Formula; Symmetry; Method; Result
B2CS; Pmc21; r2SCAN; "unit cell volume 70.80 Å³; number of formula units Z 2"
Sr2RuIrIn4; Amm2; r2SCAN; "unit cell volume 389.3 Å³; number of atoms in the cell 16; volume per atom 24.33 Å³"
W2InKO8; P-3m1; r2SCAN; "cell volume (Z = 1) 213.6 Å³; volume per atom 17.80 Å³"
Na3GaTe4; I-42m; PBEsol; "cell volume V 575.3 Å³; number of atoms in the cell 16"
Pb2BaN2; P-3m1; LDA; "unit cell volume 104.1 Å³; number of atoms in the cell 5; volume per atom 20.83 Å³"
Y3GeTe2; P-3m1; r2SCAN+rVV10; volume of the unit cell (Z = 1) 167.6 Å³
Cu3SbSe4; I-42m; r2SCAN; "volume of the conventional unit cell 362.7 Å³; number of formula units Z 2"
Zn3CdTe4; P-43m; BLYP; "unit cell volume 266.5 Å³; number of formula units Z 1"
Ti5FeN6; C2/m; r2SCAN; "unit-cell volume 227.3 Å³; number of atoms in the cell 24; volume per atom 9.470 Å³"
Mg4LaY; F-43m; r2SCAN; unit cell volume (24 atoms) 651.4 Å³
In4Se3S; P3m1; PBE+D3(BJ); "volume of the conventional unit cell 228.6 Å³; number of formula units Z 1"
Cs3NbF7; Cm; r2SCAN; conventional cell volume (22 atoms) 492.4 Å³